Crystal  Symmetry  Case  Theory  Hydrogen adsorption energy E_ads at the HSE06-D4 level [eV]
ZrNb₃C₄  Pm3̄m, cubic  (100) face  the study of adsorption in HSE06+D4 (starting from r2SCAN's structures)  -0.033
SnGeSe₂  Pmc2₁, orthorhombic  (010) face  the study of adsorption in HSE06+D4 (starting from r2SCAN+rVV10's structures)  0.97